DFT results

1. AlZrNbO₆ (P321, #150): r2SCAN shear modulus 100 GPa, E 260 GPa
2. MgTiPt₂Sb₂ (I4̄2d, #122): r2SCAN shear modulus 56.2 GPa, E 147 GPa, Poisson ratio 0.31, crystallographic density D_x 9.64 g/cc, bulk modulus (K) 127 GPa, A_U 0.17